Computed values

When In$_3$Sb$_3$Se$_4$Te$_5$ (No. 8) is calculated with PBE+D3(BJ), the volume of the unit cell (Z = 2) is 858.0 Å³ and the volume per atom is 28.60 Å³. We ran DFT-PBE on fcc Ni and found that its unit-cell volume (4 atoms) is 43.52 Å³ and its volume per atom is 10.88 Å³. We ran r2SCAN+rVV10 on ZnGaSbTe (No. 31) and found that its unit-cell volume (8 atoms) is 226.6 Å³. When MoWO$_4$ (No. 123) is calculated with SOGGA (remark: doubtful: a missing or small moment may come from starting with too little spin, or none), the cell volume is 58.28 Å³ and the number of formula units Z is 1. When Ta2WCu (Fm-3m) is calculated with vdW-DF-cx, the unit cell volume (Z = 4) is 255.2 Å³. When Ti (No. 227) is calculated with DFT-r2SCAN, the volume of the conventional unit cell (24 atoms) is 435.7 Å³. When Ca2GaSnN3 (C2/m) is calculated with DFT-r2SCAN, the unit cell volume (Z = 4) is 425.6 Å³. When Au$_3$Bi$_3$Te$_5$Se (No. 8) is calculated with PET-OMAD-S (machine-learned potential) (remark: doubtful: the cells may differ in a second way, such as a distortion that only some of them made, so their differences needn't come from the stated change), the unit cell volume is 698.0 Å³, the number of atoms in the cell is 24 and the volume per atom is 29.08 Å³. When PuPt$_5$ (No. 160) is calculated with DFT-PBEsol, the unit cell volume (hexagonal axes) is 305.5 Å³, the number of formula units Z is 3 and the volume per atom is 16.97 Å³. When BaCaSiBi (Pmmm) is calculated with PET-OMAD-S (machine-learned potential), the unit cell volume (Z = 1) is 119.0 Å³. When Ag$_2$PdSn (No. 187) is calculated with PET-OMAD-S (machine-learned potential), the unit cell volume is 72.29 Å³, the number of formula units Z is 1 and the volume per atom is 18.07 Å³. When MgNb2Ir3 (P4/mmm) is calculated with BEEF-vdW, the unit-cell volume is 96.01 Å³, the number of atoms in the cell is 6 and the volume per atom is 16.00 Å³.